Q: What does PBE+D3 give for titanium(III) oxychloride [Pmmn]?
A: The unit cell volume (6 atoms) is 95.94 Å³.

Q: What does PET-OMAD-S (machine-learned potential) give for CdHgSTe [Pmm2]?
A: The unit cell volume is 118.0 Å³ and the number of atoms in the cell is 4.

Q: What does r2SCAN meta-GGA give for ordered Zr$_{0.25}$Ti$_{1.75}$N [Amm2]?
A: The unit cell volume (24 atoms) is 307.7 Å³.

Task: estimate the r²SCAN+rVV10 result for CuPt-ordered In$_2$AsP.
Answer: unit cell volume (hexagonal axes) 321.2 Å³ and number of formula units Z 3

Task: estimate the r2SCAN meta-GGA result for intermetallic CaLa$_2$AgAu$_5$ [Amm2].
Answer: unit cell volume 431.7 Å³ and number of formula units Z 2

Q: What does r²SCAN+SOC give for ScIn3AlN5 [Imm2]?
A: The unit cell volume (20 atoms) is 284.0 Å³.

Q: What does DFT (PBEsol) give for CuMnV2Te7 [C2]?
A: The unit cell volume is 596.5 Å³ and the number of formula units Z is 2.

Task: estimate the r²SCAN+D3(BJ)-ATM result for K2OsO2Br3Cl [Fmm2].
Answer: unit cell volume (Z = 4) 920.8 Å³ and volume per atom 25.58 Å³

Q: What does DFT (PBEsol) give for intermetallic TiReCo$_4$ [F$\bar{4}$3m]?
A: The unit cell volume is 275.1 Å³, the number of formula units Z is 4 and the volume per atom is 11.46 Å³.

Q: What does vdW-DF2 give for ZrTa3Al2C2 [P3m1]?
A: The unit cell volume is 126.2 Å³ and the number of atoms in the cell is 8.

Q: What does r2SCAN meta-GGA give for Mg2CdZnO4 [I-42m]?
A: The unit cell volume (16 atoms) is 204.8 Å³.

Task: estimate the rVV10 result for SnGe$_3$S$_4$ [P3m1].
Answer: unit cell volume 201.3 Å³, number of formula units Z 1 and volume per atom 25.16 Å³